Calculated properties

Ga2CuAgSe4 in I-4, #82, at T = 300 K / DFT (r2SCAN) / median mean free path of heat-carrying phonons: 68 nm / median vg (heat carriers): 1.9 km s⁻¹ / median lifetime of the phonons responsible for heat conduction: 33 ps